Calculated properties

orthorhombic NiCrSi (space group Pnma, No. 62), dilute As impurity; DFT-r2SCAN (remark: it replaces Si); heat of solution at saturation 0.24 eV; change of volume 3.6 Å³ per solute atom
cubic Al2Ru3La5 (space group I2_13, No. 199), dilute Mn impurity; DFT-r2SCAN (remark: it replaces Al); heat of solution at saturation 0.16 eV; change of volume 0.2 Å³ per solute atom; solute moment 4.1 μB
orthorhombic Co2Si, dilute Ga impurity; DFT-r2SCAN (remark: it replaces Si); heat of solution at saturation 0.57 eV; change of volume 2.8 Å³ per solute atom
cubic Al7Cu16Tm6 (space group Fm-3m, No. 225), dilute Sn impurity; DFT-r2SCAN (remark: it replaces Al); heat of solution at saturation 0.62 eV; change of volume 7.3 Å³ per solute atom
antiperovskite SnSc3C, dilute Cu impurity; DFT-r2SCAN (remark: it replaces Sn); heat of solution at saturation -0.25 eV; change of volume -3.9 Å³ per solute atom; strongest binding with a neighbouring vacancy -0.27 eV
orthorhombic Pd5Mn3 (space group Cmmm, No. 65), dilute P impurity; DFT-r2SCAN (remark: it replaces Mn); heat of solution at saturation 0.71 eV; change of volume -3.0 Å³ per solute atom
AlB2-type TaB2 (space group P6/mmm), dilute Al solute; DFT-r2SCAN (remark: it replaces Ta); heat of solution at saturation 0.78 eV; change of volume -1.9 Å³ per solute atom; strongest binding with a neighbouring vacancy -0.09 eV
L12 Tl3Y, dilute Cu impurity; DFT-r2SCAN (remark: it replaces Tl); heat of solution at saturation 0.78 eV; change of volume -14.6 Å³ per solute atom